Calculated properties

r2SCAN + spin-orbit coupling gives mobile electrons in MgBe$_{2}$Se$_{3}$ (space group Cc) a Seebeck coefficient at 900 K (doping 1e+18 per cm³) of -561 μV/K, a Seebeck coefficient at 900 K (doping 1e+19 per cm³) of -366 μV/K, a Seebeck coefficient at 900 K (doping 1e+20 per cm³) of -198 μV/K and a Seebeck coefficient at 900 K (doping 1e+21 per cm³) of -72 μV/K.